strontium calcium indium oxide (SrCa2In6O12) (space group #174); HSE; cell volume (21 atoms): 270.3 Å³
ZnYSn2 (space group I4/mmm); HSE; cell volume: 186.1 Å³; number of formula units Z: 2
Sc4Sb2BiP (space group #164); GGA-PBEsol; cell volume (8 atoms): 186.4 Å³
barium zirconium tin oxide (Ba2ZrSnO6) (space group #225); HSE; cell volume: 573.4 Å³; number of formula units Z: 4
In2BNP2 (space group #8); PET-OMat-S (machine-learned potential); cell volume (Z = 2): 208.5 Å³
CoOF (space group Pmmn); r2SCAN+U+rVV10; cell volume: 63.42 Å³; number of formula units Z: 2
gallium aluminum nitride (GaAlN2) (space group #26); r²SCAN; cell volume: 87.12 Å³; number of formula units Z: 2
lithium silver bismuth selenide (Li2AgBiSe3) (space group #9); r2SCAN+rVV10; cell volume (28 atoms): 647.4 Å³